* ordered In0.5Al0.5Se (space group P-1): DFT-PBEsol volume of the unit cell (8 atoms) 206.8 Å³
* V6MgO15 (space group Cm): r2SCAN+U volume of the unit cell (Z = 2) 537.7 Å³
* Ta2TeSe (space group P-6m2): optB86b-vdW volume of the unit cell 77.44 Å³, number of formula units Z 1
* ThZn2Ge4O12 (space group P4/nbm): DFT-HSE06 volume of the unit cell (38 atoms) 472.3 Å³, volume per atom 12.43 Å³